Computed values

Compound  Space group  System  Theory  Remark  ΔH_f [eV per atom]
PdZnF4  C2/c  -  r2SCAN  -  -1.94
Ru2V5Ta5  Pmmm  superlattice with 1/1 periodicity  MS-PBEl  doubtful: it includes the strain energy of another functional's geometry  -0.17
ZnPb3SeTe3  Amm2  -  LDA  -  -0.32
CrI2F2  Cmmm  -  r2SCAN+U+rVV10  -  -1.65
Na4Ga3Ge3O12Br  P-43n  -  r2SCAN  -  -1.99
CaFe2B2  I4/mmm  -  HSE06  doubtful: it includes the strain energy of another functional's geometry  0.12
CuTb4S3  R-3m  -  r2SCAN  -  -1.76
InB5PSb5  P3m1  -  r2SCAN  -  0.28
Al2Pd2Ca  I4/mmm  -  r2SCAN  -  -0.79
Ta6Mo5Sb  Immm  -  r2SCAN  -  -0.16
AuK4I3  Cmmm  -  r2SCAN+rVV10  -  -1.30
Y2Cu2In3  C2/m  -  r2SCAN  -  -0.42